* rhombohedral AlGaTa₆ [#148]: r²SCAN interband ε2 (0.5 eV) 100, interband ε2 (0.75 eV) 58, interband ε2 (1 eV) 29, interband ε2 (1.25 eV) 27, interband ε2 (1.5 eV) 24, interband ε2 (2 eV) 27
* YGa4 [P21/m]: r²SCAN interband ε2 (0.5 eV) 32, interband ε2 (0.75 eV) 23, interband ε2 (1 eV) 24, interband ε2 (1.25 eV) 33, interband ε2 (1.5 eV) 34, interband ε2 (2 eV) 29